When MgSc3Mn2 (space group P4/mmm) (fixed MgSc3Ru2 cell) is calculated with HSE06 (remark: doubtful), the min. optical phonon freq. at Γ (imag. as negative) is 108.4 cm-1.
When F-43m ZnS(111)B on P-3m1 Nd2O3(0001), fit 2 is calculated with r2SCAN+rVV10, the ideal work of separation is 1.05 J m-2, the minimum interfacial distance is 1.86 Å and the potential step due to the interface dipole is 0.143 eV.
When Li2BaZrO4 (space group I-42m) is calculated with HSE06+BSE, the ground-state direct-exciton binding energy is 0.535 eV and the refractive index n at 589 nm with electron-hole interaction is 2.003.
When BiGa2RuO8 (space group Cmmm) is calculated with r²SCAN, the CBM effective mass is 5.70 m0.
We ran r²SCAN on the (100) facet of BaAg2O2 (space group I41/amd) and found that its surface energy σ is 0.56 J m-2.
When electron carriers in LiInP2O7 (space group P21) is calculated with HSE06 + SOC, the S at carrier concentration 1e+18 cm⁻³ and T = 900 K is -558 μV K⁻¹, the S at carrier concentration 1e+19 cm⁻³ and T = 900 K is -361 μV K⁻¹ and the S at carrier concentration 1e+20 cm⁻³ and T = 900 K is -176 μV K⁻¹.
We ran r2SCAN+rVV10 on Y2NiSnSe6 (space group C2) and found that its ΔEf is -1.25 eV atom⁻¹.
When BaCa2InO4F (space group I4/mcm) is calculated with SevenNet-0 (machine-learned potential), the ΔEf is -2.63 eV atom⁻¹.
We ran r²SCAN on TiMoC2 (space group R3m) (remark: metallic, and in good metals electrons carry most of the heat) and found that its B/G is 1.41, its longitudinal wave velocity is 9.42 km s⁻¹, its speed of sound (transverse waves) is 5.68 km s⁻¹, its average sound velocity is 6.28 km s⁻¹, its Debye temperature (ΘD) is 861 K and its minimum lattice thermal conductivity is 2.4 W m⁻¹ K⁻¹.
When CoAlIrO6 (space group P-31c) is calculated with r2SCAN+U, the DOS at EF with SOC is 0.19 per eV per atom.
When BaNi2SiO6 (space group P1) is calculated with r2SCAN+U, the atomic volume is 12.4 Å³ per atom.
When Ta2PdSe4S2 (space group C2/m) is calculated with r2SCAN+rVV10, the main component Vzz of the EFG tensor at Ta is -12.9 ×10²¹ V/m², the tantalum electric field gradient (EFG) asymmetry parameter is 0.87, the magnitude of CQ(Ta) is 989 MHz, the highest zero-field quadrupole resonance frequency of the Ta nuclei is 195 MHz, the main component Vzz of the EFG tensor at S is 6.87 ×10²¹ V/m² and the sulfur electric field gradient (EFG) asymmetry parameter is 0.82.
When Mg3Cu13 (space group P4mm) is calculated with r²SCAN, the shear modulus G is 51.4 GPa, the Young's modulus is 135 GPa, the lateral contraction ratio ν is 0.31, the mass density is 7.45 g/cm³, the inverse volume compressibility is 122 GPa and the elastic anisotropy (universal index) is 1.9.
When ScPd2In7 (space group I4/mmm) is calculated with r²SCAN, the unscreened Drude plasma frequency ħω_p is 5.12 eV, the smallest principal Drude plasma energy ħω_p is 4.09 eV, the lowest bulk plasmon energy is 12.01 eV, the −ε1/ε2 at 633 nm is 0.37, the solar absorptance at zero transmittance is 33 % and the T_lum (film thickness 10 nm) is 16 %.
When Tl3CuTe2Se6 (space group C2/m) is calculated with r2SCAN+rVV10, the mean Bader atomic volume of thallium is 28.9 Å³, the mean Bader atomic volume of copper is 13.2 Å³, the mean Bader atomic volume of tellurium is 23.4 Å³ and the mean Bader atomic volume of selenium is 27.8 Å³.
When PtNi2Ga3 (space group P4/mmm) is calculated with PET-OMat-S (machine-learned potential), the shear modulus (VRH average) is 26.22 GPa, the E_VRH is 74.35 GPa, the C11 is 165.2 GPa, the C12 is 140.2 GPa, the C13 is 146.1 GPa and the C33 is 164.4 GPa.